At the r²SCAN level, Rh5V3 (Amm2) shows an energy above hull (E_hull) of 18 meV atom⁻¹, a cohesion energy of 5.57 eV/atom, a total density of states (TDOS) at EF of 0.60 per eV per atom, an unrenormalised electronic heat capacity coefficient of 11.36 mJ/(mol K²) and a ρ of 10.28 g/cc. According to r²SCAN, ScZrB24 (R-3m) has an energy above hull (E_hull) of 9 meV atom⁻¹, a cohesion energy of 6.32 eV/atom, a total density of states (TDOS) at EF of 0.09 per eV per atom, an unrenormalised electronic heat capacity coefficient of 5.5 mJ/(mol K²) and a ρ of 3.25 g/cc. At the r²SCAN, harmonic, at constant volume level, NiSnZr half-Heusler shows a lattice specific heat at 298 K in the harmonic approximation (r2SCAN) of 70.2 J/(mol K). At the r²SCAN level, CdK2Tl3 (Cm) shows an energy above hull (E_hull) of 7 meV atom⁻¹, a cohesion energy of 1.68 eV/atom, a total density of states (TDOS) at EF of 0.36 per eV per atom, an unrenormalised electronic heat capacity coefficient of 5.04 mJ/(mol K²), a ρ of 6.63 g/cc and a formation energy per atom including spin-orbit coupling of -0.209 eV/atom. At the r²SCAN level, GdYPt4Sn2 (P-6m2) shows an energy above hull (E_hull) of 1 meV atom⁻¹, a cohesion energy of 5.73 eV/atom, a total density of states (TDOS) at EF of 0.43 per eV per atom, an unrenormalised electronic heat capacity coefficient of 8.16 mJ/(mol K²), a ρ of 12.91 g/cc and a formation energy per atom including spin-orbit coupling of -1.025 eV/atom. According to PBEsol+DMFT, CoNi (P2/m) has an electronic specific heat coefficient Cel/T of 41.54 mJ/(mol K²). According to r²SCAN, harmonic, at constant volume, AlBe3CuO5 (R3m) has a lattice specific heat at 298 K in the harmonic approximation (r2SCAN) of 146 J/(mol K). According to r²SCAN, CuLaPd (P-6m2) has an energy above hull (E_hull) of 23 meV atom⁻¹, a cohesion energy of 4.53 eV/atom, a total density of states (TDOS) at EF of 0.60 per eV per atom, an unrenormalised electronic heat capacity coefficient of 4.23 mJ/(mol K²) and a ρ of 7.91 g/cc. At the r²SCAN level, Al5Mg (Amm2) shows an energy above hull (E_hull) of 57 meV atom⁻¹, a cohesion energy of 3.23 eV/atom, a total density of states (TDOS) at EF of 0.37 per eV per atom, an unrenormalised electronic heat capacity coefficient of 5.28 mJ/(mol K²) and a ρ of 2.61 g/cc. At the r²SCAN+rVV10 level, BiLa2Pd2 (P4/mbm) shows an energy above hull (E_hull) of 61 meV atom⁻¹, a cohesion energy of 4.95 eV/atom, a total density of states (TDOS) at EF of 0.71 per eV per atom, an unrenormalised electronic heat capacity coefficient of 8.40 mJ/(mol K²), a ρ of 9.27 g/cc and a formation energy per atom including spin-orbit coupling of -0.955 eV/atom. According to r²SCAN, FeP6Si (C2/m) has an energy above hull (E_hull) of 53 meV atom⁻¹, a cohesion energy of 3.93 eV/atom, a total density of states (TDOS) at EF of 0.02 per eV per atom, an unrenormalised electronic heat capacity coefficient of 0.48 mJ/(mol K²) and a ρ of 3.64 g/cc. At the r²SCAN+rVV10 level, TlAmS2 (R-3m) shows an energy above hull (E_hull) of 0.0 meV atom⁻¹, a cohesion energy of 4.24 eV/atom, a total density of states (TDOS) at EF of 0.45 per eV per atom, an unrenormalised electronic heat capacity coefficient of 4.24 mJ/(mol K²), a ρ of 7.97 g/cc and a formation energy per atom including spin-orbit coupling of -1.452 eV/atom. At the r²SCAN level, Al3B6Ni20 (Fm-3m) shows an energy above hull (E_hull) of 0.0 meV atom⁻¹, a cohesion energy of 5.26 eV/atom, a total density of states (TDOS) at EF of 0.44 per eV per atom, an unrenormalised electronic heat capacity coefficient of 30.2 mJ/(mol K²) and a ρ of 7.84 g/cc. At the PBEsol+DMFT level, C3NbTi2W (Cm) shows an electronic specific heat coefficient Cel/T of 6.979 mJ/(mol K²). At the a learned potential, harmonic, on a structure that the potential relaxed and DFT didn't level, AuBeCdInTe4 (I-4) shows a MLIP ratio of the top to the bottom of the first phonon gap (1 if gapless) of 1.11, a zero-point vibrational energy (ZPVE) from a machine-learning interatomic potential of 27.5 meV atom⁻¹ and a MLIP vibrational entropy S_vib at 298 K of 336.8 J/(mol K). According to r²SCAN, Ni2PdZn4 (I4/mmm) has an energy above hull (E_hull) of 75 meV atom⁻¹, a cohesion energy of 3.02 eV/atom, a total density of states (TDOS) at EF of 0.35 per eV per atom, an unrenormalised electronic heat capacity coefficient of 5.81 mJ/(mol K²) and a ρ of 8.37 g/cc.